We ran DFT-r2SCAN on Pd5Cu5B2 (space group F-43m) and found that its cell volume is 1164 Å³ and its number of formula units Z is 8.
We ran PBE+D3 on ZnTe (space group F-43m) and found that its unit cell volume is 236.5 Å³ and its number of atoms in the cell is 8.
We ran DFT-r2SCAN on Y4Mn3Co3Al2 (space group C2/m) and found that its unit cell volume is 438.5 Å³ and its number of formula units Z is 2.
When Ti3VWC5 (space group R3m) is calculated with AM05, the volume of the unit cell (hexagonal axes) is 290.4 Å³ and the number of formula units Z is 3.
When ordered Ba$_{0.5}$Sr$_{0.5}$Si$_{2}$ (space group No. 20) is calculated with PET-OMAD-S (machine-learned potential), the unit cell volume (24 atoms) is 570.9 Å³.
When Mg$_{3}$HgZn$_{2}$Te$_{6}$ (space group No. 156) is calculated with PET-OMat-S+D3(BJ) (machine-learned potential), the unit-cell volume (12 atoms) is 380.9 Å³.
We ran DFT-r2SCAN on Y$_{2}$ZnGa$_{3}$ (space group No. 156) and found that its volume of the unit cell (Z = 1) is 120.8 Å³.
When Au5In (space group C2/m) is calculated with PET-OMat-S (machine-learned potential), the volume of the unit cell (12 atoms) is 222.8 Å³ and the volume per atom is 18.57 Å³.
We ran DFT-r2SCAN on Ba$_{4}$AlIr$_{2}$O$_{10}$ (space group No. 36) and found that its unit cell volume (68 atoms) is 990.8 Å³.
When MnSb2YbZn (space group P3m1) is calculated with DFT-r2SCAN, the cell volume is 126.4 Å³, the number of formula units Z is 1 and the volume per atom is 25.28 Å³.
When orthorhombic tridymite (silica) (space group No. 20) is calculated with Vashishta (force field), the volume of the unit cell is 344.7 Å³, the number of atoms in the cell is 24 and the volume per atom is 14.36 Å³.
When KBaSc$_{2}$O$_{6}$ (space group No. 123) is calculated with OFR2, the unit cell volume is 142.9 Å³ and the number of atoms in the cell is 10.
When TiSnTaS$_{6}$ (space group No. 156) is calculated with HSE06+D3(BJ), the unit cell volume is 172.9 Å³ and the number of atoms in the cell is 9.
We ran r²SCAN+rVV10 on BaCaCl$_{4}$F$_{16}$ (space group No. 82) and found that its unit-cell volume is 617.3 Å³, its number of formula units Z is 2 and its volume per atom is 14.03 Å³.
We ran AM05 on NaLiSc$_{2}$Se$_{4}$ (space group No. 123) and found that its cell volume is 164.0 Å³, its number of atoms in the cell is 8 and its volume per atom is 20.50 Å³.
When Hf3MoZn2 (space group P-3m1) is calculated with DFT-r2SCAN, the unit cell volume is 107.9 Å³, the number of atoms in the cell is 6 and the volume per atom is 17.99 Å³.
When B2 ruthenium aluminide (space group No. 221) is calculated with DFT-PBE, the unit cell volume is 27.10 Å³ and the number of atoms in the cell is 2.
When CaMgSc$_{4}$O$_{8}$ (space group No. 160) is calculated with DFT-r2SCAN, the unit cell volume (hexagonal axes) is 527.9 Å³ and the number of atoms in the cell is 42.
When HfCuGa (space group No. 189) is calculated with AM05, the volume of the unit cell is 139.3 Å³ and the number of formula units Z is 3.
We ran DFT-PBEsol on Ba$_{4}$Zn$_{2}$BiAsSb$_{2}$ (space group No. 6) and found that its conventional cell volume is 334.5 Å³ and its number of formula units Z is 1.
We ran DFT-r2SCAN on Na2PdAs2 (space group Cmcm) and found that its unit cell volume (Z = 4) is 453.6 Å³ and its volume per atom is 22.68 Å³.
We ran DFT-PBEsol on Hf2TeSe7 (space group Pm) and found that its unit cell volume is 244.9 Å³, its number of formula units Z is 1 and its volume per atom is 24.49 Å³.
When MoCrB$_{4}$ (space group No. 166) is calculated with DFT-r2SCAN, the unit-cell volume (hexagonal axes, Z = 6) is 303.8 Å³.
We ran r²SCAN+U+rVV10 on LiMnGe$_{2}$O$_{6}$ (space group No. 64) and found that its cell volume (Z = 4) is 449.6 Å³.
We ran rVV10 on CaFCl (space group No. 166) and found that its unit cell volume (hexagonal axes) is 366.8 Å³, its number of atoms in the cell is 18 and its volume per atom is 20.38 Å³.
When TiGe (space group No. 216) is calculated with PW91, the volume of the unit cell is 199.3 Å³, the number of atoms in the cell is 8 and the volume per atom is 24.92 Å³.
We ran r²SCAN+U on Rb$_{2}$MnPdCl$_{6}$ (space group No. 123) and found that its unit cell volume is 252.7 Å³, its number of atoms in the cell is 10 and its volume per atom is 25.27 Å³.
We ran DFT-PBEsol on InBiS$_{2}$ (space group No. 12) and found that its volume of the conventional unit cell is 404.8 Å³ and its number of formula units Z is 4.
When MgAg6Cd (space group Pmm2) is calculated with DFT-r2SCAN, the volume of the unit cell is 141.5 Å³, the number of formula units Z is 1 and the volume per atom is 17.69 Å³.
When YRe$_{2}$SiC (space group No. 63) is calculated with DFT-PBEsol, the unit-cell volume (Z = 4) is 306.7 Å³.
When Rb$_{2}$CuAuO$_{4}$ (space group No. 38) is calculated with DFT-r2SCAN, the volume of the unit cell (16 atoms) is 331.0 Å³.
We ran PET-OMat-S (machine-learned potential) on gamma-TiCu (space group No. 129) and found that its cell volume V is 57.36 Å³ and its number of atoms in the cell is 4.